formula & symmetry & system & functional & reciprocal of the direction-averaged inverse hole effective mass [m0] \\
\hline
Sr$_{3}$Hf$_{2}$S$_{7}$ & I4/mmm, No. 139 & at the lattice parameters of Ba$_{3}$Hf$_{2}$S$_{7}$ & PBEsol & 0.742 \\